DFT results

When the CaRhP(201) surface (P2_13) is calculated with r2SCAN, the specific surface energy is 1.26 J m⁻².
When the (110) surface of PdNiSb (F-43m) (4.1 Å film) is calculated with WC (remark: doubtful: it includes the strain energy of another functional's geometry), the specific surface energy is 1.36 J m⁻².
When the (10-12) surface of Ba3MgSb2O9 (P63/mmc) (ending in 2 O over half a plane of Ba4O2, O, Sb and BaO) is calculated with r2SCAN, the specific surface energy is 1.08 J m⁻².
We ran r2SCAN+rVV10 on the Na2PtSe2(010) surface (Cmc2_1) and found that its specific surface energy is 0.63 J m⁻².
When the Cs3MgCl5(310) surface (I4/mcm) is calculated with r2SCAN+rVV10, the specific surface energy is 0.27 J m⁻².
We ran r2SCAN on the ScNiSi(100) surface (Pnma) (outermost layer Sc, subsurface Ni) and found that its specific surface energy is 1.95 J m⁻².
We ran r2SCAN on the (01-12) surface of Th2N2S (P-3m1) and found that its specific surface energy is 1.09 J m⁻².
When the Co2Ag2Cu(001) surface (C2/m) (11.0 Å film) is calculated with PBEsol, the specific surface energy is 1.49 J m⁻².
We ran r2SCAN on the (0001) surface of ThCuPSe (P3m1) (remark: may be polar) and found that its specific surface energy is 0.39 J m⁻².
We ran r2SCAN on the V5Te4(20-1) surface (C2/m) (outermost layer Te, subsurface V) and found that its specific surface energy is 0.24 J m⁻².
We ran r2SCAN on the Sc5Ga3(11-1) surface (C2/m) and found that its specific surface energy is 1.49 J m⁻².
When the (100) surface of AgInS2 (Pna21) (14.0 Å film) is calculated with PET-MAD-S 1.6 (machine-learned potential), the specific surface energy is 0.41 J m⁻².
When the Zr5Al4(10-12) surface (P6_3/mcm) is calculated with r2SCAN (remark: perhaps lowered by a distortion), the specific surface energy is 1.83 J m⁻².
We ran r2SCAN on the Mg2GaSbN4(012) surface (Pc) (remark: may be polar) and found that its specific surface energy is 1.85 J m⁻².
When the Sr2Rh3Sb4(110) surface (Fmmm) (10.3 Å film) is calculated with MACE-MPA-0 (machine-learned potential), the specific surface energy is 0.80 J m⁻².
We ran r2SCAN on the Zn2HfTiN4(112) surface (Pc) and found that its specific surface energy is 1.84 J m⁻².
We ran r2SCAN on the (110) surface of TlGa2N3 (Cmc21) and found that its specific surface energy is 1.47 J m⁻².
When the Ta5N6(10-12) surface (P6_3/mcm) is calculated with r2SCAN, the specific surface energy is 2.11 J m⁻².
When the (100) surface of AlTiN2 (P4/mmm) (ending in half a plane of AlN over TiN) is calculated with r2SCAN, the specific surface energy is 1.96 J m⁻².
When the (101) surface of L10 TiGa (P4/mmm) is calculated with r2SCAN, the specific surface energy is 1.71 J m⁻².
When the Heusler Ni2MnSb(331) surface is calculated with r2SCAN, the specific surface energy is 1.16 J m⁻².
When the Nd2Bi(110) surface (I4/mmm) is calculated with r2SCAN+rVV10, the specific surface energy is 1.02 J m⁻².
When the Zr2S3(11-20) surface (R-3) (12.3 Å film) is calculated with r2SCAN, the specific surface energy is 0.83 J m⁻².
We ran r2SCAN+U on the ZnMnSi2O6(010) surface (P2_1/c) (remark: perhaps lowered by a distortion) and found that its specific surface energy is 1.31 J m⁻².
We ran r2SCAN on the (321) surface of La3Ni4Ga4 (I-43m) and found that its specific surface energy is 1.28 J m⁻².
When the (101) surface of CaGeN2 (I-42d) is calculated with r2SCAN, the specific surface energy is 1.60 J m⁻².
We ran r2SCAN+rVV10 on the LiBaB3S6(010) surface (Cc) and found that its specific surface energy is 0.67 J m⁻².
We ran r2SCAN+rVV10 on the Sr2NiGa(0001) surface (R3m) (no spin) and found that its specific surface energy is 0.37 J m⁻².
We ran r2SCAN on the (10-11) surface of HfGe2 (P6222) and found that its specific surface energy is 1.16 J m⁻².
When the BaYMn2O5(101) surface (P4/mmm) (outermost layer a half layer of Ba, subsurface O) is calculated with r2SCAN, the specific surface energy is 1.01 J m⁻².
We ran r2SCAN+rVV10 on the Ni12In6TaTe12(010) surface (P2_1/m) (no spin) and found that its specific surface energy is 0.70 J m⁻².
We ran r2SCAN on the Cu2B2SeS3(11-1) surface (C2) and found that its specific surface energy is 0.32 J m⁻².